olivine-type CaYGaO4 (#62)
functional: DFT (r2SCAN)
mass density: 4.43 g/cm³
signed distance to the hull of all other phases (positive above): -17 meV atom⁻¹
E_coh: 6.00 eV/atom

Si–Ge–Na–O glass (22.1 at.% Si, 9.5 at.% Ge, 3.5 at.% Na and 64.9 at.% O)
functional: r2SCAN+rVV10
remark: a learned potential made the glass
ρ: 2.75 g/cm³

Li4Ti5O12 (#15)
functional: r2SCAN+U
mass density: 3.49 g/cm³
signed distance to the hull of all other phases (positive above): 6 meV atom⁻¹
expt.: Li4Ti5O12 (spinel, Fd-3m): density = 3.5 g/cm³

GaSeS glass (atomic ratio Ga:Se:S = 5:81:14)
functional: r2SCAN+rVV10
remark: a learned potential made the glass
ρ: 3.976 g/cm³
modulus of elasticity: 12.117 GPa
mean number of nearest neighbours: 2.130
average bond distance: 2.333 Å
E_form: 0.020 eV/atom

Cr2Co5NiS8 (#119)
functional: DFT (r2SCAN)
mass density: 4.481 g/cm³
mean distance to the closest neighbouring atom: 2.164 Å
a-axis length: 7.196 Å
lattice parameter c: 10.21 Å
mean nearest-neighbour (NN) distance of nickel for a coordination number of 4: 2.222 Å
mean nearest-neighbour (NN) distance of cobalt for a coordination number of 4: 2.182 Å

NaLuTe2 (#166)
functional: hybrid DFT (HSE06)
mass density: 6.099 g/cm³
mean distance to the closest neighbouring atom: 3.092 Å
a-axis length: 4.352 Å
lattice parameter c: 22.57 Å
Na-site bond length averaged over the 6 nearest neighbours: 3.239 Å

Fe7Ir (#229)
functional: DFT (r2SCAN)
mass density: 9.89 g/cm³

CsAg7Bi8F32 (I4/mmm)
functional: DFT (PBEsol)
mass density: 7.07 g/cm³
signed distance to the hull of all other phases (positive above): 39 meV atom⁻¹

CuCoVO4 (#146)
functional: r2SCAN+U+rVV10
mass density: 4.17 g/cm³
signed distance to the hull of all other phases (positive above): 46 meV atom⁻¹

CuMg2V2O8 (#14)
functional: r2SCAN+U
mass density: 3.95 g/cm³
signed distance to the hull of all other phases (positive above): 8 meV atom⁻¹

Y–Ti–O glass (31.2 at.% Y, 7.3 at.% Ti and 61.5 at.% O)
functional: r2SCAN+rVV10
remark: a learned potential made the glass
ρ: 4.999 g/cm³
modulus of elasticity: 112.481 GPa
average cation coordination number: 6.190
average bond distance: 2.236 Å
E_form: -3.757 eV/atom

MoCuO4 (#65)
functional: DFT (r2SCAN)
mass density: 5.557 g/cm³
mean distance to the closest neighbouring atom: 1.912 Å
a-axis length: 6.326 Å
lattice parameter c: 2.920 Å
Mo-site bond length averaged over the 6 nearest neighbours: 1.919 Å